With r²SCAN + SOC, we obtain for rock-salt ScP (Fm-3m) (remark: The undoped crystal's own electrons and holes change the coefficient by 10 μV/K or more up to 10²¹ per cm³ at 300 K, up to 10²¹ at 600 K and up to 10²¹ at 900 K, and the second set's often at heavier doping and lower temperature too. Those values, of which some even have their sign reversed, hang on the overlap, and on giving electrons and holes the same relaxation time. r2SCAN can close a real gap. HSE06 gives these bands no gap) an undoped Seebeck coefficient at 300 K of -4 uV/K, an undoped Seebeck coefficient at 600 K of -8 uV/K and an undoped Seebeck coefficient at 900 K of -11 uV/K. Calculations on CsAuSe (#63) with r²SCAN+rVV10 and r²SCAN yield a peak center of the strongest Raman line of 200 1/cm, an area % of the strongest Raman peak of 43, a Raman scattering efficiency of the most intense mode of 210 ×10⁻⁹ per cm per sr, a Raman efficiency summed over all modes of 500 ×10⁻⁹ per cm per sr and a mean optical dielectric constant of 4.50. Calculations on the 99Ru Mössbauer effect in La2RuSi3 (#69) with r2SCAN yield a Ru Mössbauer isomer shift with respect to ruthenium metal of -0.18 mm/s, a Ru quadrupole coupling constant of 1.21 mm/s, a main component V_zz of the EFG tensor at Ru of 15.6 ×10²¹ V/m² and a (V_xx − V_yy)/V_zz at the Ru site of 0.16. Calculations on KCeAgS3 (#63) with r²SCAN+rVV10 yield an occupied Ce 4f band center relative to the valence band maximum of -0.68 eV, a number of 3p electrons per sulfur atom in filled states of 4.7 and an occupied S 3p band center relative to the valence band maximum of -1.78 eV. Calculations on NaPuSnCl6 (#163) with r²SCAN+U yield an enthalpy of formation of -1.9 eV per atom. Calculations on C11H13ClN2O5S (P-1) with r²SCAN+rVV10 yield a magnitude of the Cl quadrupole coupling constant of 69.0 MHz and a highest pure quadrupole resonance frequency of chlorine of 34.5 MHz. Calculations on Pd5CuAg2 (#139) with r2SCAN yield a worst-axis ρ_0λ of 10.0 ×10⁻¹⁶ Ω m². Calculations on Fr2ZrSe3 (#63) with r²SCAN+rVV10 yield a main component V_zz of the EFG tensor at Fr of -11.8 ×10²¹ V/m², a (V_xx − V_yy)/V_zz at the Fr site of 0.80, a main component V_zz of the EFG tensor at Zr of 3.59 ×10²¹ V/m², a (V_xx − V_yy)/V_zz at the Zr site of 0.78, a magnitude of the Zr quadrupole coupling constant of 15.3 MHz and a highest pure quadrupole resonance frequency of zirconium of 4.19 MHz. With r2SCAN, we obtain for Ni7AlAs2 (#139) a PDOS(E_F) of nickel 3d orbitals per eV per atom of Ni of 0.33, a PDOS(E_F) of aluminum 3p orbitals per eV per atom of Al of 0.14, a PDOS(E_F) of arsenic 4s orbitals per eV per atom of As of 0.023 and a PDOS(E_F) of arsenic 4p orbitals per eV per atom of As of 0.27. Calculations on Mg3CdTe4 (#215) with r²SCAN and r²SCAN+rVV10 yield a static dielectric constant ε_0 of 8. Calculations on a random substitutional alloy of ZnxMg1−xTiO3 (x = 0.625) (#148) with HSE06 yield a calculated VBM–CBM gap of 4.9 eV. With MS-B86bl, we obtain for CrGeAl2 (I4/mmm) (+5.4% shear strain between [100] and [001]) a magnetic moment of 0.0 μ_B/atom.